First-principles data

Task: estimate the DFT (r2SCAN) result for Co2ScSi3 (space group C2/m).
Answer: bulk resistivity times mean free path along the axis where the product is largest 62.7 ×10⁻¹⁶ Ω m²

Q: What does DFT (r2SCAN) give for WFeP8 (space group P-31c)?
A: The bulk resistivity times mean free path along the axis where the product is largest is 84.2 ×10⁻¹⁶ Ω m².

Task: estimate the DFT (r2SCAN) result for Zn11CoHf (space group C2/m).
Answer: bulk resistivity times mean free path along the axis where the product is largest 20.8 ×10⁻¹⁶ Ω m² and current spin polarisation P 42 %

Task: estimate the DFT (r2SCAN) result for AgMnTaS4 (space group Imma).
Answer: bulk resistivity times mean free path along the axis where the product is largest 68.3 ×10⁻¹⁶ Ω m²